Q: What does hybrid DFT (HSE06) give for a randomly substituted solid solution of Sc$_2$Ge$_{1.8}$Si$_{0.2}$O$_7$ (C2/m, #12)?
A: The theoretical band gap is 6.41 eV.

Task: estimate the hybrid DFT (HSE06) result for W$_2$CrTe$_2$Se$_4$ (Pc, #7).
Answer: theoretical band gap 0.00 eV

Task: estimate the hybrid DFT (HSE06) result for FrHgCmSe$_3$ (Cmcm, #63).
Answer: theoretical band gap 2.22 eV

Q: What does BLYP give for AlMgAg$_2$Sc$_4$ (R$\bar{3}$m, #166) (+2.25% uniaxial strain along [11-20])?
A: The theoretical band gap is 0.00 eV.

Q: What does DFT-PBEsol give for NiMo$_2$As (P2$_1$/m, #11) (on the lattice of Ta2NiAs)?
A: The theoretical band gap is 0.00 eV.

Q: What does hybrid DFT (HSE06) give for Bi2TeSeI2 (#6)?
A: The theoretical band gap is 1.80 eV.

Q: What does hybrid DFT (HSE06) give for SnRuCoV (F$\bar{4}$3m, #216)?
A: The theoretical band gap is 0.55 eV.

Task: estimate the hybrid DFT (HSE06) result for W2RuPt (P4/mmm).
Answer: theoretical band gap 0.00 eV